Simulation summary

[PBE] Ni2AlO4 [Fd-3m]: unit cell volume = 544.8 Å³, number of atoms in the cell = 56